According to r²SCAN+rVV10, amorphous GeAsSe (atomic ratio Ge:As:Se = 20:30:50) (remark: a learned potential made the glass) has a harmonic c_V at 100 K of 0.219 J g⁻¹ K⁻¹, a harmonic c_V at 150 K of 0.266 J g⁻¹ K⁻¹, a harmonic c_V at 200 K of 0.289 J g⁻¹ K⁻¹, a harmonic c_V at 250 K of 0.301 J g⁻¹ K⁻¹, a harmonic c_V at 300 K of 0.308 J g⁻¹ K⁻¹ and a harmonic c_V at 400 K of 0.316 J g⁻¹ K⁻¹.

At the r²SCAN+rVV10 level, amorphous SiAlON (27.2 at.% Si, 11.7 at.% Al, 39.8 at.% O and 21.4 at.% N) (remark: a learned potential made the glass) shows a harmonic c_V at 500 K of 0.977 J g⁻¹ K⁻¹ and a harmonic c_V at 600 K of 1.04 J g⁻¹ K⁻¹.